BaEr2CuO5 [Immm]
functional: PBEsol
unit cell volume: 238.6 Å³
number of formula units Z: 2

Zr₆RuCd₂ [P6̄2m]
functional: PBEsol
unit cell volume: 187.6 Å³
number of atoms in the cell: 9

Hf₄Hg₄N₃ [P6̄m2]
functional: r2SCAN
cell volume V (Z = 1): 188.3 Å³

C14 Be₂W
functional: r2SCAN
volume of the conventional unit cell (12 atoms): 124.7 Å³
volume per atom: 10.39 Å³